1. Rb2NaBiCl6 in P2_1/c, No. 14: r2SCAN+rVV10 shifted to the HSE06 gap static refractive index n(0) 1.79, optical dielectric constant 3.20, index of refraction n for 589 nm light 1.84, long-wavelength birefringence 0.006, refractive-index anisotropy at 589 nm 0.007, reciprocal dispersive power 25
2. TlAl(CO3)2 in R-3: r2SCAN shifted to the HSE06 gap static refractive index n(0) 1.77, optical dielectric constant 3.14, index of refraction n for 589 nm light 1.80, long-wavelength birefringence 0.148, refractive-index anisotropy at 589 nm 0.161, reciprocal dispersive power 38
3. LiMgMoCl6 in P-31c, No. 163: r2SCAN+U shifted to the HSE06 gap static refractive index n(0) 1.89, optical dielectric constant 3.57, index of refraction n for 589 nm light 1.94, long-wavelength birefringence 0.028, refractive-index anisotropy at 589 nm 0.032, reciprocal dispersive power 25
4. K2Co(C2O4)2·6H2O in P2_1/c, No. 14: r2SCAN+U+rVV10 shifted to the HSE06 gap static refractive index n(0) 1.55, optical dielectric constant 2.40, index of refraction n for 589 nm light 1.57, long-wavelength birefringence 0.108, refractive-index anisotropy at 589 nm 0.116, reciprocal dispersive power 50
5. CsUO3F in P2_1/m, No. 11: r2SCAN shifted to the HSE06 gap + SOC static refractive index n(0) 1.83, optical dielectric constant 3.34, index of refraction n for 589 nm light 1.88, long-wavelength birefringence 0.119, refractive-index anisotropy at 589 nm 0.116, reciprocal dispersive power 21
6. hexagonal Pm2O3: r2SCAN shifted to the HSE06 gap static refractive index n(0) 2.02, optical dielectric constant 4.08, index of refraction n for 589 nm light 2.06, long-wavelength birefringence 0.033, refractive-index anisotropy at 589 nm 0.033, reciprocal dispersive power 41
7. Ba2B2O5 in P-1, No. 2: r2SCAN shifted to the HSE06 gap static refractive index n(0) 1.68, optical dielectric constant 2.82, index of refraction n for 589 nm light 1.70, long-wavelength birefringence 0.058, refractive-index anisotropy at 589 nm 0.061, reciprocal dispersive power 57
8. K2TlCdF5 in Immm: r2SCAN shifted to the HSE06 gap static refractive index n(0) 1.56, optical dielectric constant 2.44, index of refraction n for 589 nm light 1.58, long-wavelength birefringence 0.009, refractive-index anisotropy at 589 nm 0.010, reciprocal dispersive power 46
9. Sr3FeO4F in I4/mcm, No. 140: r2SCAN+U shifted to the HSE06 gap static refractive index n(0) 1.84, optical dielectric constant 3.38, index of refraction n for 589 nm light 1.87, long-wavelength birefringence 0.041, refractive-index anisotropy at 589 nm 0.047, reciprocal dispersive power 35
10. LiMn2F6 in C2, No. 5: r2SCAN+U shifted to the HSE06 gap static refractive index n(0) 1.55, optical dielectric constant 2.39, index of refraction n for 589 nm light 1.61, long-wavelength birefringence 0.181, refractive-index anisotropy at 589 nm 0.305, direct-transition absorption onset at α = 1 × 10⁴ cm⁻¹ 2.69 eV
11. ZnRhF6 in P-31c, No. 163: r2SCAN shifted to the HSE06 gap static refractive index n(0) 1.78, optical dielectric constant 3.16, index of refraction n for 589 nm light 1.85, long-wavelength birefringence 0.043, refractive-index anisotropy at 589 nm 0.040, direct-transition absorption onset at α = 1 × 10⁴ cm⁻¹ 2.29 eV
12. CdIn6Cl8 in R-3, No. 148: r2SCAN+rVV10 shifted to the HSE06 gap static refractive index n(0) 2.21, optical dielectric constant 4.90, index of refraction n for 589 nm light 2.38, long-wavelength birefringence 0.075, refractive-index anisotropy at 589 nm 0.135, reciprocal dispersive power 8.9
13. C14H12Br2O6Zn in C2/c, No. 15: r2SCAN+rVV10 shifted to the HSE06 gap static refractive index n(0) 1.79, optical dielectric constant 3.22, index of refraction n for 589 nm light 1.84, long-wavelength birefringence 0.054, refractive-index anisotropy at 589 nm 0.047, reciprocal dispersive power 21
14. NaCeCu2Cl8 in P-1, No. 2: r2SCAN+U shifted to the HSE06 gap static refractive index n(0) 2.19, optical dielectric constant 4.80, index of refraction n for 589 nm light 1.60, long-wavelength birefringence 0.596, refractive-index anisotropy at 589 nm 0.966, direct-transition absorption onset at α = 1 × 10⁴ cm⁻¹ 0.93 eV
15. Ba2PdUO6 in C2/m: r2SCAN shifted to the HSE06 gap static refractive index n(0) 2.20, optical dielectric constant 4.85, index of refraction n for 589 nm light 2.31, long-wavelength birefringence 0.180, refractive-index anisotropy at 589 nm 0.243, reciprocal dispersive power 13
16. C20H24Mo2N2O8 in P-1, No. 2: r2SCAN+rVV10 shifted to the HSE06 gap static refractive index n(0) 1.87, optical dielectric constant 3.50, index of refraction n for 589 nm light 1.98, long-wavelength birefringence 0.387, refractive-index anisotropy at 589 nm 0.485, direct-transition absorption onset at α = 1 × 10⁴ cm⁻¹ 2.42 eV
17. U(PO4)Cl in Cmcm, No. 63: r2SCAN+U shifted to the HSE06 gap static refractive index n(0) 1.84, optical dielectric constant 3.40, index of refraction n for 589 nm light 1.88, long-wavelength birefringence 0.145, refractive-index anisotropy at 589 nm 0.166, reciprocal dispersive power 28
18. ordered Cs0.5Li0.5NdS2 in Cmcm, No. 63: r2SCAN+rVV10 shifted to the HSE06 gap static refractive index n(0) 2.25, optical dielectric constant 5.08, index of refraction n for 589 nm light 2.38, long-wavelength birefringence 0.049, refractive-index anisotropy at 589 nm 0.067, direct-transition absorption onset at α = 1 × 10⁴ cm⁻¹ 3.10 eV
19. Ba2ZnH6 in Fm-3m, No. 225: r2SCAN shifted to the HSE06 gap static refractive index n(0) 2.18, optical dielectric constant 4.76, index of refraction n for 589 nm light 2.31, reciprocal dispersive power 11, direct-transition absorption onset at α = 1 × 10⁴ cm⁻¹ 2.88 eV, calculated absorption onset relative to the band gap 0.11 eV
20. Rb2KSn2Cl7 in C2/m, No. 12: r2SCAN+rVV10 shifted to the HSE06 gap static refractive index n(0) 1.83, optical dielectric constant 3.35, index of refraction n for 589 nm light 1.91, long-wavelength birefringence 0.075, refractive-index anisotropy at 589 nm 0.095, reciprocal dispersive power 13
21. VF5 in P21: r2SCAN+rVV10 shifted to the HSE06 gap static refractive index n(0) 1.75, optical dielectric constant 3.06, index of refraction n for 589 nm light 1.79, long-wavelength birefringence 0.090, refractive-index anisotropy at 589 nm 0.100, reciprocal dispersive power 25
22. Na2Lu(CO3)(PO4) in P2_1/m, No. 11: r2SCAN shifted to the HSE06 gap static refractive index n(0) 1.57, optical dielectric constant 2.47, index of refraction n for 589 nm light 1.58, long-wavelength birefringence 0.080, refractive-index anisotropy at 589 nm 0.084, reciprocal dispersive power 67
23. SrY2S4 in Pnma, No. 62: r2SCAN shifted to the HSE06 gap static refractive index n(0) 2.32, optical dielectric constant 5.38, index of refraction n for 589 nm light 2.44, long-wavelength birefringence 0.047, refractive-index anisotropy at 589 nm 0.057, reciprocal dispersive power 15
24. InTe in C2/m, No. 12: r2SCAN+rVV10 shifted to the HSE06 gap static refractive index n(0) 3.63, optical dielectric constant 13.1, index of refraction n for 589 nm light 4.78, long-wavelength birefringence 0.595, refractive-index anisotropy at 589 nm 1.851, direct-transition absorption onset at α = 1 × 10⁴ cm⁻¹ 1.03 eV
25. MgTiF6 in R-3, No. 148: r2SCAN shifted to the HSE06 gap static refractive index n(0) 1.50, optical dielectric constant 2.25, index of refraction n for 589 nm light 1.51, long-wavelength birefringence 0.001, refractive-index anisotropy at 589 nm 0.001, reciprocal dispersive power 49
26. PS3F in Pc, No. 7: r2SCAN+rVV10 shifted to the HSE06 gap static refractive index n(0) 2.09, optical dielectric constant 4.35, index of refraction n for 589 nm light 2.18, long-wavelength birefringence 0.061, refractive-index anisotropy at 589 nm 0.084, reciprocal dispersive power 16
27. K3UV2Se6 in C2/m, No. 12: r2SCAN+rVV10 shifted to the HSE06 gap static refractive index n(0) 2.78, optical dielectric constant 7.70, long-wavelength birefringence 0.629, refractive-index anisotropy at 589 nm 1.300, direct-transition absorption onset at α = 1 × 10⁴ cm⁻¹ 1.41 eV
28. PbTiF5 in C2/c: r2SCAN+U shifted to the HSE06 gap static refractive index n(0) 1.59, optical dielectric constant 2.53, index of refraction n for 589 nm light 1.61, long-wavelength birefringence 0.036, refractive-index anisotropy at 589 nm 0.037, reciprocal dispersive power 44
29. Al2Po3 in Imm2, No. 44: r2SCAN+rVV10 shifted to the HSE06 gap static refractive index n(0) 3.10, optical dielectric constant 9.61, index of refraction n for 589 nm light 3.54, long-wavelength birefringence 0.039, refractive-index anisotropy at 589 nm 0.486, direct-transition absorption onset at α = 1 × 10⁴ cm⁻¹ 1.18 eV
30. CaLa2Cu2O7 in I4/mmm: r2SCAN shifted to the HSE06 gap static refractive index n(0) 2.98, optical dielectric constant 8.88, index of refraction n for 589 nm light 4.42, long-wavelength birefringence 0.165, refractive-index anisotropy at 589 nm 1.098, direct-transition absorption onset at α = 1 × 10⁴ cm⁻¹ 2.16 eV
31. Sr3ErRhO6 in R-3c, No. 167: r2SCAN shifted to the HSE06 gap static refractive index n(0) 2.03, optical dielectric constant 4.12, index of refraction n for 589 nm light 2.08, long-wavelength birefringence 0.112, refractive-index anisotropy at 589 nm 0.125, reciprocal dispersive power 30
32. TlMgMnBr5 in C2/c: r2SCAN+U+rVV10 shifted to the HSE06 gap static refractive index n(0) 1.92, optical dielectric constant 3.67, index of refraction n for 589 nm light 1.97, long-wavelength birefringence 0.051, refractive-index anisotropy at 589 nm 0.058, reciprocal dispersive power 25